DFT (r2SCAN) gives In3Al2AsSb4 [R3m, #160] a cell volume V (hexagonal axes) of 944.2 Å³, a number of formula units Z of 3 and a volume per atom of 31.47 Å³.
hybrid DFT (HSE06) predicts that tin mercury cadmium sulfide (SnHg2Cd2S5) [Imm2, #44] has a cell volume V of 544.9 Å³ and a number of atoms in the cell of 20.
r²SCAN+U gives Li5Fe3Si2O10 [C2, #5] a cell volume V of 341.2 Å³ and a number of atoms in the cell of 40.
PET-MAD-S 1.6 (machine-learned potential) gives AlGaN2 [P3m1] a cell volume V of 87.21 Å³ and a number of atoms in the cell of 8.
DFT-PBEsol predicts that Ag5NBr2 [R-3m, #166] has a cell volume V (hexagonal axes) of 475.9 Å³ and a number of atoms in the cell of 24.
r²SCAN+rVV10 predicts that potassium aluminum telluride (KAlTe2) [I-42d, #122] has a cell volume V (Z = 4) of 564.4 Å³.
r²SCAN+rVV10 predicts that monoclinic titanium tetrabromide has a cell volume V (20 atoms) of 680.0 Å³ and a volume per atom of 34.00 Å³.
DFT (r2SCAN) gives lithium yttrium sulfide (LiYS2) [P212121, #19] a cell volume V (16 atoms) of 328.5 Å³ and a volume per atom of 20.53 Å³.